Simulation summary

CuAu-ordered CuInS2 (space group P-4m2) by r²SCAN → specific heat at constant volume at 298 K 0.377 J/(g K)
Fe3Ge2O8 (space group P21/c) by r²SCAN+U → specific heat at constant volume at 298 K 0.545 J/(g K)